Calculated properties

BiCo2Sc5 (I4/mcm, No. 140) by r2SCAN meta-GGA -> convex hull distance ΔE_hull 57 meV/atom, cohesion energy 4.33 eV atom⁻¹, D(E_F) 0.45 per eV per atom, γ_band 8.48 mJ/(mol K²), ρ_calc 5.52 g cm⁻³, formation energy per atom including spin-orbit coupling -0.332 eV atom⁻¹
Ba6AgP (P-31c) by r2SCAN meta-GGA -> convex hull distance ΔE_hull 41 meV/atom, cohesion energy 2.73 eV atom⁻¹, D(E_F) 0.65 per eV per atom, γ_band 12.32 mJ/(mol K²), ρ_calc 3.66 g cm⁻³
Ce2La3N6Np (C2/m, No. 12) by r2SCAN meta-GGA -> convex hull distance ΔE_hull 0.0 meV/atom, cohesion energy 6.01 eV atom⁻¹, D(E_F) 0.47 per eV per atom, γ_band 13.3 mJ/(mol K²), ρ_calc 8.26 g cm⁻³, formation energy per atom including spin-orbit coupling -1.612 eV atom⁻¹
In2La9Y (P4/mmm, No. 123) by r2SCAN meta-GGA -> convex hull distance ΔE_hull 21 meV/atom, cohesion energy 3.93 eV atom⁻¹, D(E_F) 1.04 per eV per atom, γ_band 29.3 mJ/(mol K²), ρ_calc 6.34 g cm⁻³
SrCuAl2 (Cmcm) by r2SCAN meta-GGA -> convex hull distance ΔE_hull 0.0 meV/atom, cohesion energy 3.55 eV atom⁻¹, D(E_F) 0.40 per eV per atom, γ_band 3.80 mJ/(mol K²), ρ_calc 3.93 g cm⁻³
BIr2Si2Sr2 (C2/m, No. 12) by r2SCAN meta-GGA -> convex hull distance ΔE_hull 0.0 meV/atom, cohesion energy 5.56 eV atom⁻¹, D(E_F) 0.31 per eV per atom, γ_band 5.04 mJ/(mol K²), ρ_calc 7.28 g cm⁻³, formation energy per atom including spin-orbit coupling -0.789 eV atom⁻¹
Ba3Ga4Pt2 (C2/m, No. 12) by r2SCAN meta-GGA -> convex hull distance ΔE_hull 75 meV/atom, cohesion energy 3.93 eV atom⁻¹, D(E_F) 0.57 per eV per atom, γ_band 11.97 mJ/(mol K²), ρ_calc 7.53 g cm⁻³, formation energy per atom including spin-orbit coupling -0.718 eV atom⁻¹
Ag4BaZn2 (I4/mmm, No. 139) by r2SCAN meta-GGA -> convex hull distance ΔE_hull 86 meV/atom, cohesion energy 2.46 eV atom⁻¹, D(E_F) 0.30 per eV per atom, γ_band 4.97 mJ/(mol K²), ρ_calc 8.18 g cm⁻³
HfInIr (P-62m, No. 189) by r2SCAN meta-GGA -> convex hull distance ΔE_hull 38 meV/atom, cohesion energy 5.99 eV atom⁻¹, D(E_F) 0.31 per eV per atom, γ_band 2.19 mJ/(mol K²), ρ_calc 14.52 g cm⁻³, formation energy per atom including spin-orbit coupling -0.698 eV atom⁻¹
MnPd5Au2 (I4/mmm) by r2SCAN meta-GGA -> convex hull distance ΔE_hull 7 meV/atom, cohesion energy 4.06 eV atom⁻¹, D(E_F) 0.58 per eV per atom, γ_band 10.88 mJ/(mol K²), ρ_calc 13.1 g cm⁻³, formation energy per atom including spin-orbit coupling -0.249 eV atom⁻¹
PdTe2Ti (P2_1/c, No. 14) by r2SCAN+rVV10 -> convex hull distance ΔE_hull 32 meV/atom, cohesion energy 4.27 eV atom⁻¹, D(E_F) 0.10 per eV per atom, γ_band 0.96 mJ/(mol K²), ρ_calc 6.84 g cm⁻³, formation energy per atom including spin-orbit coupling -0.671 eV atom⁻¹
F7K3Y (Cm, No. 8) by r2SCAN meta-GGA -> convex hull distance ΔE_hull 71 meV/atom, cohesion energy 4.39 eV atom⁻¹, D(E_F) 0.21 per eV per atom, γ_band 5.5 mJ/(mol K²), ρ_calc 2.83 g cm⁻³
HfInS2 (P3m1, No. 156) by r2SCAN+rVV10 -> convex hull distance ΔE_hull 58 meV/atom, cohesion energy 5.17 eV atom⁻¹, D(E_F) 0.41 per eV per atom, γ_band 3.88 mJ/(mol K²), ρ_calc 6.28 g cm⁻³, formation energy per atom including spin-orbit coupling -1.293 eV atom⁻¹
Bi3Ca6O (Cmc2_1, No. 36) by r2SCAN+rVV10 -> convex hull distance ΔE_hull 160 meV/atom, cohesion energy 3.73 eV atom⁻¹, D(E_F) 0.31 per eV per atom, γ_band 7.4 mJ/(mol K²), ρ_calc 4.45 g cm⁻³, formation energy per atom including spin-orbit coupling -1.335 eV atom⁻¹
GaS5Sc7 (Cmcm, No. 63) by r2SCAN meta-GGA -> convex hull distance ΔE_hull 5 meV/atom, cohesion energy 5.29 eV atom⁻¹, D(E_F) 0.60 per eV per atom, γ_band 18.2 mJ/(mol K²), ρ_calc 3.73 g cm⁻³
PdTa2 (P4/nmm, No. 129) by r2SCAN meta-GGA -> convex hull distance ΔE_hull 0.0 meV/atom, cohesion energy 6.94 eV atom⁻¹, D(E_F) 0.80 per eV per atom, γ_band 5.67 mJ/(mol K²), ρ_calc 15.33 g cm⁻³, formation energy per atom including spin-orbit coupling -0.269 eV atom⁻¹